We ran HSE on GeOs2P2S in Pm and found that its atomic volume is 15 Å3/atom.
When GaPtZr4 in I422 is calculated with GGA-PBEsol, the min. optical phonon freq. at Γ (imag. as negative) is 72.00 cm-1, the phonon-limited in-plane resistivity ρ_ab at room temperature is 181.6 μΩ·cm, the c-axis resistivity due to electron-phonon scattering at room temperature is 48.60 μΩ·cm, the electron-phonon interaction constant lambda is 0.610 and the mean free path l_e of conduction electrons at room temperature is 2.068 nm.
When Zr4AlN2 in P63/mmc is calculated with r²SCAN, the energy above the convex hull of competing phases is 103 meV/atom, the cohesion energy is 6.37 eV/atom and the density of states at the Fermi level is 0.40 per eV per atom.
When ZnGa2Se4(100) (I-4) deposited on FeS2(100) (Pa-3) is calculated with r2SCAN+rVV10 with HSE06 band edges, the valence-band edge of ZnGa2Se4 above that of FeS2 is -0.05 eV and the conduction-band edge of ZnGa2Se4 above that of FeS2 is 0.14 eV.
We ran r²SCAN on AlNi4Pt in C2/m and found that its Ni 3d contribution to N(E_F) in states per eV per Ni atom is 1.07, its Pt 5d contribution to N(E_F) in states per eV per Pt atom is 0.47 and its Al 3p contribution to N(E_F) in states per eV per Al atom is 0.19.
When Al2O8Si2Yb in P-3c1 is calculated with HSE, the computed minimum direct band gap is 2.36 eV, the computed band gap including spin-orbit coupling is 1.69 eV and the computed minimum direct band gap with spin-orbit coupling is 1.69 eV.
We ran r²SCAN on PTi in P63/mmc and found that its 400–700 nm absorption cross section per volume of a sphere in water in the small-particle limit is 14 μm²/μm³ and its 700–1350 nm absorption cross section per volume of a sphere in water in the small-particle limit is 7.3 μm²/μm³.
When AgCl3Mg in P-31m is calculated with optB88-vdW (remark: doubtful: it includes the strain energy of another functional's geometry), the formation enthalpy is -1.5 eV/atom.
We ran r²SCAN on AlMgNO in Pca21 (calculated at 300 K) and found that its ω at 50% κ_ph accumulation (100 nm grains) is 210 cm-1 and its ω at 90% κ_ph accumulation (100 nm grains) is 393 cm-1.
We ran r2SCAN+SOC on BaPbNb2O6 in Fm-3m (at 7.5 GPa) and found that its atomic volume is 13 Å3/atom.
We ran r²SCAN on the (0001) surface of Th3InC2 in P63/mmc and found that its surface energy per unit area is 1.0 J m⁻².
When the 193Ir Mössbauer parameters of FeIrPtTa in Pmmm is calculated with r²SCAN, the Ir Mössbauer isomer shift with respect to iridium metal is 0.57 mm/s.